Within DFT (r2SCAN), Nb4B3C2 (Cmcm) is found to have a C_v(50 K) of 13.5 J/(mol K), a C_v(100 K) of 53.1 J/(mol K), a C_v(200 K) of 116.1 J/(mol K), a C_v(298 K) of 156.6 J/(mol K), a C_v(600 K) of 202.5 J/(mol K) and a C_v(1000 K) of 216.0 J/(mol K).
FeB-type YNi (Pnma) was studied in r²SCAN+DMFT at 600 K with a fixed double counting, where its minimum of the magnetic-ion character at the VBM and at the CBM (DMFT, 0 if gapless or if the gap is set by a wide band) equals 0.00 % and its electronic heat capacity coefficient by DMFT equals 3.94 mJ/(mol K²).
Within DFT (r2SCAN), ZnAl₄ (I4/m, tetragonal) is found to have an energy above hull (E_hull) of 31 meV atom⁻¹, a cohesion energy of 3.14 eV per atom, a density of states at the Fermi level of 0.35 per eV per atom, a band value of the electronic specific heat coefficient of 4.05 mJ/(mol K²) and a ρ_calc of 3.65 g/cm³.
Within DFT (r2SCAN), CuNi₆S₈ (R3̄, rhombohedral) is found to have an energy above hull (E_hull) of 108 meV atom⁻¹, a cohesion energy of 4.05 eV per atom, a density of states at the Fermi level of 0.31 per eV per atom, a band value of the electronic specific heat coefficient of 10.9 mJ/(mol K²) and a ρ_calc of 4.71 g/cm³.
Within DFT (r2SCAN), Ag₂CdO₄ (I4₁/a, tetragonal) is found to have a C_v(50 K) of 28.7 J/(mol K), a C_v(100 K) of 65.8 J/(mol K), a C_v(200 K) of 114.1 J/(mol K), a C_v(298 K) of 139.3 J/(mol K), a C_v(600 K) of 163.8 J/(mol K) and a C_v(1000 K) of 170.8 J/(mol K).
Within DFT (r2SCAN), La₃Au₄Al₂ (C2/m, monoclinic) is found to have an energy above hull (E_hull) of 4 meV atom⁻¹, a cohesion energy of 4.49 eV per atom, a density of states at the Fermi level of 0.71 per eV per atom, a band value of the electronic specific heat coefficient of 15.03 mJ/(mol K²), a ρ_calc of 9.76 g/cm³ and a formation enthalpy with spin-orbit coupling of -0.887 eV per atom.
Within DFT (r2SCAN), ordered ZnGa₀.₅Al₁.₅ (P6₃/mmc, hexagonal) is found to have an energy above hull (E_hull) of 47 meV atom⁻¹, a cohesion energy of 2.71 eV per atom, a density of states at the Fermi level of 0.31 per eV per atom, a band value of the electronic specific heat coefficient of 2.19 mJ/(mol K²) and a ρ_calc of 4.99 g/cm³.
YBiSnO₆ (P321, trigonal) was studied in PET-MAD, harmonic, on a structure that the potential relaxed and DFT didn't, where its upper-to-lower edge frequency ratio of the lowest phonon band gap (machine-learning potential, 1 if no gap) equals 1.16, its zero-point vibrational energy (ZPVE) from a machine-learning interatomic potential equals 64.0 meV atom⁻¹ and its vibrational entropy at 298 K from a machine-learning potential equals 180.9 J/(mol K).
Within DFT (r2SCAN), Zr₁₀Ir₃Pt₃ (P6̄2m, hexagonal) is found to have an energy above hull (E_hull) of 29 meV atom⁻¹, a cohesion energy of 6.81 eV per atom, a density of states at the Fermi level of 0.94 per eV per atom, a band value of the electronic specific heat coefficient of 35.5 mJ/(mol K²), a ρ_calc of 10.99 g/cm³ and a formation enthalpy with spin-orbit coupling of -0.865 eV per atom.
GaZrSbO₆ (P4₂nm, tetragonal) was studied in DFT (r2SCAN), where its vibrational entropy at 50 K equals 7.2 J/(mol K), its vibrational entropy at 100 K equals 32.4 J/(mol K), its vibrational entropy at 200 K equals 97.2 J/(mol K), its vibrational entropy at 298 K equals 156.6 J/(mol K), its vibrational entropy at 600 K equals 288.9 J/(mol K) and its vibrational entropy at 1000 K equals 397.8 J/(mol K).
Within DFT (r2SCAN), Ba₂In₇Ge (P4̄m2, tetragonal) is found to have an energy above hull (E_hull) of 24 meV atom⁻¹, a cohesion energy of 2.95 eV per atom, a density of states at the Fermi level of 0.26 per eV per atom, a band value of the electronic specific heat coefficient of 6.1 mJ/(mol K²) and a ρ_calc of 6.44 g/cm³.
Hf₄Rh₂In₅ (P2/m, monoclinic) was studied in DFT (r2SCAN), where its energy above hull (E_hull) equals 20 meV atom⁻¹, its cohesion energy equals 4.91 eV per atom, its density of states at the Fermi level equals 0.38 per eV per atom, its band value of the electronic specific heat coefficient equals 9.9 mJ/(mol K²), its ρ_calc equals 10.86 g/cm³ and its formation enthalpy with spin-orbit coupling equals -0.522 eV per atom.
MoSi2-type Ti₂Pd (-2.25% axial strain in the [100] direction) was studied in PBEsol+DMFT, where its linear specific heat coefficient γ equals 5.373 mJ/(mol K²).
Within DFT (r2SCAN), Ba₂CaAu₂ (P4/mbm, tetragonal) is found to have an energy above hull (E_hull) of 32 meV atom⁻¹, a cohesion energy of 3.26 eV per atom, a density of states at the Fermi level of 0.73 per eV per atom, a band value of the electronic specific heat coefficient of 8.55 mJ/(mol K²), a ρ_calc of 6.84 g/cm³ and a formation enthalpy with spin-orbit coupling of -0.660 eV per atom.
Pt₄Sn₁₂Bi (Im3̄, cubic) was studied in DFT (r2SCAN), where its energy above hull (E_hull) equals 89 meV atom⁻¹, its cohesion energy equals 3.99 eV per atom, its density of states at the Fermi level equals 0.59 per eV per atom, its band value of the electronic specific heat coefficient equals 23.6 mJ/(mol K²), its ρ_calc equals 9.27 g/cm³ and its formation enthalpy with spin-orbit coupling equals -0.221 eV per atom.
Within PBEsol+DMFT, Co3RuNi4Si4 (Cc) is found to have a linear specific heat coefficient γ of 38.02 mJ/(mol K²).
TiPd₃Al₂ (P4/mmm, tetragonal) was studied in DFT (r2SCAN), where its energy above hull (E_hull) equals 31 meV atom⁻¹, its cohesion energy equals 4.82 eV per atom, its density of states at the Fermi level equals 0.57 per eV per atom, its band value of the electronic specific heat coefficient equals 8.04 mJ/(mol K²) and its ρ_calc equals 7.94 g/cm³.
La₂Pt₃Zn₅ (Ibam, orthorhombic) was studied in DFT (r2SCAN), where its energy above hull (E_hull) equals 36 meV atom⁻¹, its cohesion energy equals 4.00 eV per atom, its density of states at the Fermi level equals 0.43 per eV per atom, its band value of the electronic specific heat coefficient equals 10.1 mJ/(mol K²), its ρ_calc equals 10.31 g/cm³ and its formation enthalpy with spin-orbit coupling equals -0.759 eV per atom.
YPd4Au2 (I4/mmm) was studied in DFT (r2SCAN), where its energy above hull (E_hull) equals 72 meV atom⁻¹, its cohesion energy equals 4.41 eV per atom, its density of states at the Fermi level equals 0.33 per eV per atom, its band value of the electronic specific heat coefficient equals 5.46 mJ/(mol K²), its ρ_calc equals 12.21 g/cm³ and its formation enthalpy with spin-orbit coupling equals -0.510 eV per atom.
TiFe₆Al₅ (C2/m, monoclinic) was studied in DFT (r2SCAN), where its energy above hull (E_hull) equals 71 meV atom⁻¹, its cohesion energy equals 4.44 eV per atom, its density of states at the Fermi level equals 0.54 per eV per atom, its band value of the electronic specific heat coefficient equals 15.1 mJ/(mol K²) and its ρ_calc equals 5.83 g/cm³.
La₆Co₂Ni (P3̄1m, trigonal) was studied in r²SCAN+rVV10, where its energy above hull (E_hull) equals 123 meV atom⁻¹, its cohesion energy equals 4.45 eV per atom, its density of states at the Fermi level equals 0.90 per eV per atom, its band value of the electronic specific heat coefficient equals 19.08 mJ/(mol K²) and its ρ_calc equals 6.07 g/cm³.
Within DFT (r2SCAN), Tl₄MnIn₃S₈ (R3̄m, rhombohedral) is found to have an energy above hull (E_hull) of 26 meV atom⁻¹, a cohesion energy of 3.34 eV per atom, a density of states at the Fermi level of 0.21 per eV per atom, a band value of the electronic specific heat coefficient of 8.0 mJ/(mol K²), a ρ_calc of 6.52 g/cm³ and a formation enthalpy with spin-orbit coupling of -0.652 eV per atom.
Ni19Ge12 (C2) was studied in r²SCAN, harmonic, where its phonon entropy at 298 K calculated with r2SCAN equals 986 J/(mol K), its ω_max(Γ) (r2SCAN, no LO-TO splitting) equals 326 cm⁻¹, its wavenumber of the largest imaginary mode at the r²SCAN level (written as negative, 0 if absent) equals 0 cm⁻¹, its minimum optical phonon frequency at q = 0 (r2SCAN, imaginary given as negative) equals 35 cm⁻¹, its r2SCAN phonon frequency averaged over all modes equals 180 cm⁻¹ and its zero-point energy E_ZP from r2SCAN phonons equals 33.5 meV atom⁻¹.
BeHg3Te4 (I-42m) was studied in DFT-PBEsol, where its frequency of the lowest Γ-point optical mode (negative values denote imaginary frequencies) equals 24.53 cm⁻¹, its coefficient of linear expansion at 300 K averaged over the three principal axes equals 6.774 ppm/°C, its thermodynamic Grüneisen parameter γ_th at 300 K equals 0.733, its isobaric heat capacity at 300 K equals 190.08 J/(mol K) and its entropy at 298.15 K equals 372.40 J/(mol K).
Within PBEsol+DMFT, YReNi₄ (F4̄3m, cubic) is found to have a linear specific heat coefficient γ of 43.830 mJ/(mol K²).
L12 ThRh₃ was studied in DFT (r2SCAN), where its energy above hull (E_hull) equals 0.0 meV atom⁻¹, its cohesion energy equals 6.30 eV per atom, its density of states at the Fermi level equals 0.77 per eV per atom, its band value of the electronic specific heat coefficient equals 7.28 mJ/(mol K²), its ρ_calc equals 13 g/cm³ and its formation enthalpy with spin-orbit coupling equals -0.744 eV per atom. Measurements on it find a formation enthalpy of -321.7 kJ/mol (cubic, 298 K).
Within r²SCAN+U, Ba₂NbVO₆ (I4/mmm, tetragonal) is found to have a C_v(50 K) of 33 J/(mol K), a C_v(100 K) of 89 J/(mol K), a C_v(200 K) of 166 J/(mol K), a C_v(298 K) of 202 J/(mol K), a C_v(600 K) of 235 J/(mol K) and a C_v(1000 K) of 244 J/(mol K).
Within r²SCAN+U, Yb₂CoOsO₆ (P1̄, triclinic) is found to have an energy above hull (E_hull) of 54 meV atom⁻¹, a density of states at the Fermi level of 0.96 per eV per atom, a band value of the electronic specific heat coefficient of 22.6 mJ/(mol K²), a ρ_calc of 9.83 g/cm³ and a formation enthalpy with spin-orbit coupling of -2.357 eV per atom.
Y7Ni16 (I-42m) was studied in DFT (r2SCAN), where its energy above hull (E_hull) equals 1 meV atom⁻¹, its cohesion energy equals 4.86 eV per atom, its density of states at the Fermi level equals 0.82 per eV per atom, its band value of the electronic specific heat coefficient equals 44.4 mJ/(mol K²) and its ρ_calc equals 7.34 g/cm³.
VO(AsO4) (C2) was studied in r²SCAN+U, harmonic, where its ratio of upper to lower edge of the lowest phonon band gap (r2SCAN+U, 1 if no gap) equals 1.26, its r2SCAN+U ZPE equals 80.4 meV atom⁻¹ and its S_vib (298 K, r2SCAN+U) equals 125.3 J/(mol K).
C14 FeBe2 (P63/mmc) was studied in DFT (r2SCAN), where its C_v(50 K) equals 2.1 J/(mol K), its C_v(100 K) equals 13.5 J/(mol K), its C_v(200 K) equals 36.9 J/(mol K), its C_v(298 K) equals 51.3 J/(mol K), its C_v(600 K) equals 67.2 J/(mol K) and its C_v(1000 K) equals 72.0 J/(mol K).
LaNi₂SbC (Cmcm, orthorhombic) was studied in PBEsol+DMFT, where its linear specific heat coefficient γ equals 8.540 mJ/(mol K²).